Calculated properties

At the r2SCAN+rVV10 level, YBS3 in Pna2_1 shows a unit-cell volume (20 atoms) of 379.0 Å³ and a volume per atom of 18.95 Å³.

At the r2SCAN level, Ta4HfC3N in Cm shows a unit-cell volume of 221.5 Å³ and a number of atoms in the cell of 18.

According to PBE+U, Mn3MoSr4O12 in P4/mmm has a unit-cell volume of 246.4 Å³ and a number of atoms in the cell of 20.

According to r2SCAN+rVV10, nordenskiöldine (CaSnB2O6) has a unit-cell volume (hexagonal axes) of 327.0 Å³, a number of atoms in the cell of 30 and a volume per atom of 10.90 Å³.

According to MACE-MPA-0 (machine-learned potential), TiZrPb2O6 in R3m has a unit-cell volume (hexagonal axes) of 421.7 Å³ and a number of atoms in the cell of 30.

At the r2SCAN+rVV10 level, mullite-type Fe4Bi2O9 shows a unit-cell volume (30 atoms) of 399.9 Å³.

According to r2SCAN+D4, C2N4TeS in P21/m has a unit-cell volume of 251.7 Å³ and a number of formula units Z of 2.

At the PBEsol level, Ni2Ag7 in Fmmm shows a unit-cell volume of 547.7 Å³ and a number of formula units Z of 4.

According to r2SCAN+rVV10, Ti4FeNi in P4/mmm has a unit-cell volume (6 atoms) of 84.58 Å³.

At the GFN1-xTB (tight binding) level, GaAl3P4 in P-43m shows a unit-cell volume of 173.4 Å³, a number of formula units Z of 1 and a volume per atom of 21.67 Å³.

At the r2SCAN level, PtIn2 in Fm-3m shows a unit-cell volume of 263.4 Å³ and a number of atoms in the cell of 12.

At the r2SCAN level, Al3Ru2Cd in P4/mmm shows a unit-cell volume of 89.51 Å³ and a number of atoms in the cell of 6.

At the BLYP level, zinc blende BP in F-43m shows a unit-cell volume of 96.97 Å³ and a number of atoms in the cell of 8.

According to PET-OMAD-S (machine-learned potential), Sn2ScSrSi2 in Amm2 has a unit-cell volume (12 atoms) of 272.0 Å³.

At the PBEsol level, Be8Se5O3 in Cm shows a unit-cell volume of 405.2 Å³ and a number of atoms in the cell of 32.

According to PBE+D3(BJ), HfPbN2 in P3m1 has a unit-cell volume of 77.57 Å³, a number of formula units Z of 1 and a volume per atom of 19.39 Å³.

At the r2SCAN level, CuRh3LaSi in P-6m2 shows a unit-cell volume (6 atoms) of 99.54 Å³ and a volume per atom of 16.59 Å³.

According to PBE, CdHgBe2Te4 in P3m1 has a unit-cell volume (8 atoms) of 232.8 Å³.

At the r2SCAN level, Ni2MnMg2 in Immm shows a unit-cell volume (Z = 2) of 151.5 Å³ and a volume per atom of 15.15 Å³.

At the r2SCAN level, ZrScS2 in R-3m shows a unit-cell volume (hexagonal axes, Z = 3) of 212.9 Å³.

According to r2SCAN, Pt3Ti5 in P6_3/mcm has a unit-cell volume of 261.3 Å³, a number of formula units Z of 2 and a volume per atom of 16.33 Å³.

According to PBEsol, AlZn2Hf5 in I4/mmm has a unit-cell volume (16 atoms) of 296.5 Å³.

According to r2SCAN, C15 YFe2 in Fd-3m has a unit-cell volume (24 atoms) of 398.6 Å³.

At the HSE06+D3 level, I3F in Cmc2_1 shows a unit-cell volume of 624.8 Å³, a number of formula units Z of 4 and a volume per atom of 39.05 Å³.